Calculated properties

Ba2InNbO6 [Fm-3m], Nb 3d5/2 core level by HSE06 hybrid DFT -> VBM-referenced binding energy (BE) 202.98 eV
Ge3Si [P-4m2], Ge 3d core level, reference: germanium, in space group 227 by r2SCAN meta-GGA -> VBM-referenced binding energy (BE) 29.23 eV, BE shift -0.13 eV, initial-state core-level shift -0.18 eV, screening correction to the initial-state core-level shift 0.06 eV
β-Al2TiO5 [Cmcm], Al 2p3/2 core level by HSE06 hybrid DFT -> VBM-referenced binding energy (BE) 70.88 eV
spinel MnFe2O4 [Fd-3m], Mn 2p3/2 core level by r²SCAN+U -> VBM-referenced binding energy (BE) 641.93 eV
zinc-blende aluminum monophosphide [F-43m], P 2p core level, reference: CoP, in space group 62 by r2SCAN meta-GGA -> VBM-referenced binding energy (BE) 127.20 eV, BE shift -2.30 eV, initial-state core-level shift -3.10 eV, screening correction to the initial-state core-level shift 0.80 eV
tantalum oxide phosphate [Pnma], O 1s core level by HSE06 hybrid DFT -> VBM-referenced binding energy (BE) 527.74 eV
cubic PbZrO3 [Pm-3m], Zr 3d core level, reference: zirconium, in space group 194 by r2SCAN meta-GGA -> VBM-referenced binding energy (BE) 178.87 eV, BE shift 0.07 eV, initial-state core-level shift -2.02 eV, screening correction to the initial-state core-level shift 2.09 eV
hexagonal GST-124, Sb 3d5/2 core level by HSE06 hybrid DFT -> VBM-referenced binding energy (BE) 526.16 eV